Computed values

[r2SCAN] LiPd4H5 in I4/m: net moment = 0.00 μB/formula unit
[r2SCAN+U] SrLaMn2O5 in P4/mmm: net moment per formula unit = 0.00 μB
[r2SCAN] europium disilicide in I4_1/amd: net moment per formula unit = 0.00 μB
[r2SCAN] Fe5Pt4Ni in Pmmm: net magnetic moment = 17.49 μB per formula unit
[PBEsol+SOC] Cd5NiO6 in C2/m (remark: another spin order may be lower): total magnetic moment = 2.01 μB per formula unit
[r2SCAN] Li2BeGeS4 in Pna2_1: magnetic moment per formula unit = 0.00 μB
[PBE+U] ZnBi2MnO6 in R3 (remark: other calculations of this phase find no net moment): net moment = 3.0 μB/formula unit
[r2SCAN+U+rVV10] Rb2CoPtCl6 in P4/mmm: net moment per formula unit = 0.00 μB
[r2SCAN] Pd4PtNi5 in C2/m (remark: another spin order may be lower): net moment = 5.81 μB/formula unit
[r2SCAN] Ba2Zn4SnSi3 in P4mm: net moment per formula unit = 0.00 μB
[r2SCAN+rVV10] PtSb2S4 in P2_1/c: net moment per formula unit = 0.00 μB
[r2SCAN] NaAu2Sb in Fm-3m: magnetic moment = 0.00 μB/formula unit
[r2SCAN] Pa2Fe2Ge2C in C2/m: magnetic moment = 0.00 μB/formula unit
[PBEsol+SOC] Ca2Co3P in R-3m (remark: another spin order may be lower): total spin moment per formula unit = 1.19 μB
[HSEsol] Ca2HfRuO6 in C2/m (remark: another spin order may be lower): net magnetic moment = 2.0 μB per formula unit
[r2SCAN] Y6Al3O in Cmc2_1 (remark: the magnetic order is undecided): magnetic moment = 0.73 μB per formula unit